DFT results

Q: What does PBE+D3(BJ) give for NbSSe in P3̄m1, no. 164 (ordering with P3̄m1 symmetry, 10% of pairs unlike)?
A: The energy difference ΔE with respect to the P6̄m2 arrangement having 30% dissimilar-atom pairs is -6.873 meV/atom.